α-PbO2-type MgF2 was studied in revPBE+D3, where its unit cell volume (12 atoms) equals 136.3 Å³.

Within DFT-r2SCAN, ScZr2Co9 [R-3m] is found to have a unit cell volume (hexagonal axes) of 481.0 Å³ and a number of atoms in the cell of 36.

Within r2SCAN0, monoclinic LaVO4 [P2_1/c] is found to have a unit cell volume (Z = 4) of 329.8 Å³.

Rb3CsCl3I [Pm-3m] was studied in DFT-PBE, where its unit cell volume equals 348.9 Å³ and its number of atoms in the cell equals 8.

cubic FeCoMn2 [Fm-3m] was studied in DFT-PBEsol, where its unit cell volume (16 atoms) equals 173.5 Å³.

wurtzite-derived Mg2PN3 was studied in N12, where its unit cell volume equals 251.5 Å³, its number of atoms in the cell equals 24 and its volume per atom equals 10.48 Å³.

orthorhombic C2H6IN [Pbca] was studied in r2SCAN+D3(BJ)-ATM, where its unit cell volume (80 atoms) equals 999.3 Å³.

MgHgSeTe [Pmm2] was studied in PET-MAD-S 1.6 (machine-learned potential), where its unit cell volume equals 124.8 Å³ and its number of atoms in the cell equals 4.

orthorhombic Au9CuAg2 [Cmmm] was studied in DFT-PBEsol, where its unit cell volume (Z = 2) equals 396.1 Å³.

CaAg2S2 [P-3m1] was studied in DFT-r2SCAN, where its unit cell volume equals 103.6 Å³, its number of atoms in the cell equals 5 and its volume per atom equals 20.72 Å³.

orthorhombic Pd3Sn [Pmmn] was studied in PET-OMAD-S (machine-learned potential), where its unit cell volume (Z = 2) equals 125.4 Å³.

monoclinic MgTiO3 [C2/m] was studied in DFT-PBEsol, where its unit cell volume equals 229.4 Å³ and its number of formula units Z equals 4.

monoclinic MnScTiO4 [C2/c] was studied in r2SCAN+U, where its unit cell volume equals 336.0 Å³ and its number of atoms in the cell equals 28.

Within DFT-r2SCAN, monoclinic ScSnF7 [P2_1] is found to have a unit cell volume of 237.6 Å³, a number of formula units Z of 2 and a volume per atom of 13.20 Å³.

monoclinic YSn2S3Cl [Cm] was studied in r2SCAN+rVV10, where its unit cell volume (Z = 2) equals 374.1 Å³.

rhombohedral CsLaSeTe [R3m] was studied in DFT-r2SCAN, where its unit cell volume (hexagonal axes) equals 480.2 Å³ and its number of atoms in the cell equals 12.

Ba2AgAuSb2 [P-6m2] was studied in DFT-PBE, where its unit cell volume (6 atoms) equals 192.1 Å³.

tetragonal SnFCl [P4/nmm] was studied in mBEEF, where its unit cell volume equals 123.5 Å³, its number of atoms in the cell equals 6 and its volume per atom equals 20.59 Å³.

monoclinic CaCdZn4O6 [Cm] was studied in DFT-PBE, where its unit cell volume (24 atoms) equals 332.9 Å³.

Within r2SCAN+U, Fe2Al2As2O9 [Pbam] is found to have a unit cell volume (30 atoms) of 371.7 Å³.

Within DFT-r2SCAN, rhombohedral CsAsF6 [R-3] is found to have a unit cell volume (hexagonal axes) of 407.0 Å³, a number of atoms in the cell of 24 and a volume per atom of 16.96 Å³.

rhombohedral HfSiC2 [R3m] was studied in DFT-PBEsol, where its unit cell volume (hexagonal axes, Z = 12) equals 621.4 Å³.

Within r2SCAN+rVV10, triclinic C28H34N4 [P-1] is found to have a unit cell volume (Z = 1) of 557.0 Å³.

Within DFT-r2SCAN, cubic YCuAuIn [F-43m] is found to have a unit cell volume (Z = 4) of 313.3 Å³.

Within DFT-HSE06, monoclinic BaLaNiSbO6 [Cm] is found to have a unit cell volume of 260.3 Å³, a number of atoms in the cell of 20 and a volume per atom of 13.02 Å³.

hexagonal La3MnAl3Sn2 [P-62m] was studied in DFT-r2SCAN, where its unit cell volume (9 atoms) equals 226.0 Å³ and its volume per atom equals 25.11 Å³.

Within DFT-PBE, trigonal Co2VSi6 [P-3m1] is found to have a unit cell volume of 123.2 Å³ and a number of formula units Z of 1.

Within DFT (LDA), rock-salt VN [Fm-3m] is found to have a unit cell volume of 66.19 Å³, a number of formula units Z of 4 and a volume per atom of 8.273 Å³.

Within DFT-PBEsol, orthorhombic Au2Ag3NiIn2 [Amm2] is found to have a unit cell volume of 269.9 Å³ and a number of formula units Z of 2.

Within DFT-PBEsol, monoclinic Ti2SiO6 [C2] is found to have a unit cell volume of 317.5 Å³, a number of atoms in the cell of 18 and a volume per atom of 17.64 Å³.

hexagonal NaRu3Si2 [P6/mmm] was studied in SevenNet-l3i5 (machine-learned potential), where its unit cell volume (6 atoms) equals 97.95 Å³.

Within DFT-PBEsol, orthorhombic Nb3Mo5 [Amm2] is found to have a unit cell volume of 256.8 Å³ and a number of formula units Z of 2.